DFT results

Q: What does r2SCAN meta-GGA give for a (20-1)-oriented surface of Li4Ca3Si2N6 [C2/m]?
A: The γ_surf is 0.8 J m-2.

Q: What does DFT (PBEsol) give for a (01-15)-oriented surface of LaB2C [R-3m]?
A: The γ_surf is 1.5 J m-2.

Q: What does r2SCAN meta-GGA give for the (30-31) surface of ScNi5 [P6/mmm]?
A: The γ_surf is 2.2 J m-2.

Q: What does r²SCAN+rVV10 give for a (010)-oriented surface of C32H28CaO14PbS4 [C2/m] (terminated by 2 O (out of C2O2), with S (out of C2S), 2 H, 2 C (out of C2S), 2 C, 2 H, 2 C (out of C2O2) and 2 C beneath)?
A: The γ_surf is 0.2 J m-2.

Task: estimate the r2SCAN meta-GGA result for a (11-20)-oriented surface of Sc3Si5 [P-62m].
Answer: γ_surf 1.2 J m-2

Q: What does r2SCAN meta-GGA give for the (110) surface of MgZnPtO4 [Imma] (ending in half a plane of Zn over 2 O)?
A: The γ_surf is 1.7 J m-2.

Task: estimate the r²SCAN+rVV10 result for a (100)-oriented surface of TlAgMoS4 [I-4].
Answer: γ_surf 0.2 J m-2

Q: What does r2SCAN meta-GGA give for the (01-12) surface of IrPtSb3 [R-3]?
A: The γ_surf is 0.8 J m-2.

Q: What does r2SCAN meta-GGA give for a (110)-oriented surface of NiCu2ZnGa [I4mm] (without spin polarization)?
A: The γ_surf is 1.3 J m-2.

Task: estimate the r2SCAN meta-GGA result for a (211)-oriented surface of Ta2MoFe [Fm-3m].
Answer: γ_surf 3.1 J m-2

Q: What does r²SCAN+rVV10 give for a (010)-oriented surface of SnGeTe2 [Pm] (terminated by half a plane of SnTe, with GeTe beneath)?
A: The γ_surf is 0.4 J m-2.

Task: estimate the DFT (PBEsol) result for the (11-20) surface of RbMgCrF6 [P312] (5.2 Å film).
Answer: γ_surf 0.6 J m-2

Task: estimate the r²SCAN+rVV10 result for the (0001) surface of As4Se3S3 [P31m] (remark: may be polar).
Answer: γ_surf 0.3 J m-2

Task: estimate the r2SCAN meta-GGA result for a (201)-oriented surface of Nb3B2 [P4/mbm].
Answer: γ_surf 3.0 J m-2

Task: estimate the MACE-MPA-0 (machine-learned potential) result for a (110)-oriented surface of CoPtCuAl5 [P4mm] (d_slab = 4.0 Å).
Answer: γ_surf 1.2 J m-2

Q: What does r2SCAN meta-GGA give for the (10-12) surface of Zn2PbN [P63/mmc]?
A: The γ_surf is 0.4 J m-2.

Q: What does r2SCAN meta-GGA give for the (001) surface of MnCo2As [P4/nmm]?
A: The γ_surf is 0.8 J m-2.

Task: estimate the r2SCAN meta-GGA result for a (132)-oriented surface of Ca5Si2N6 [C2/m].
Answer: γ_surf 1.1 J m-2

Task: estimate the GAM result for a (100)-oriented surface of Sr5Se4Te [I4/m] (d_slab = 19.9 Å) (remark: doubtful: it includes the strain energy of another functional's geometry).
Answer: γ_surf 0.4 J m-2

Q: What does r2SCAN meta-GGA give for a (210)-oriented surface of Mn2VGe [Fm-3m]?
A: The γ_surf is 1.6 J m-2.

Q: What does HSE06 hybrid DFT give for a (100)-oriented surface of Ag2InBS4 [I-4] (d_slab = 5.5 Å)?
A: The γ_surf is 0.4 J m-2.

Task: estimate the DFT-LDA result for a (111)-oriented surface of AcSn3 [Pm-3m].
Answer: γ_surf 0.6 J m-2

Q: What does r2SCAN meta-GGA give for a (112)-oriented surface of WCoB [Pnma] (without spin polarization)?
A: The γ_surf is 3.5 J m-2.

Task: estimate the r²SCAN+rVV10 result for a (001)-oriented surface of Na2Cd12S15 [P1].
Answer: γ_surf 0.3 J m-2

Q: What does r2SCAN meta-GGA give for a (001)-oriented surface of Mg16Hf7TcO32 [C2/m]?
A: The γ_surf is 0.8 J m-2.

Task: estimate the r2SCAN meta-GGA result for a (11-20)-oriented surface of SrGaSbO [P63mc] (SrGaSbO-terminated, with SrGaSbO beneath).
Answer: γ_surf 0.6 J m-2

Q: What does r2SCAN meta-GGA give for the (10-12) surface of MnCo5Ge3 [P63/mcm]?
A: The γ_surf is 1.4 J m-2.

Q: What does r2SCAN meta-GGA give for a (011)-oriented surface of V4O7 [P-1]?
A: The γ_surf is 1.1 J m-2.

Task: estimate the r2SCAN meta-GGA result for the (-111) surface of TlCaPb2SnV3O12 [P-1].
Answer: γ_surf 0.4 J m-2

Q: What does r2SCAN meta-GGA give for a (10-10)-oriented surface of Sr4Zn3F14 [P-62m] (Zn-terminated, with 2 F beneath)?
A: The γ_surf is 0.7 J m-2.

Task: estimate the r²SCAN+rVV10 result for a (211)-oriented surface of Na8Cd [I4/mmm].
Answer: γ_surf 0.3 J m-2

Q: What does r²SCAN+rVV10 give for a (021)-oriented surface of KMgPO4·H2O [Pmn21] (remark: perhaps lowered by a distortion)?
A: The γ_surf is 0.7 J m-2.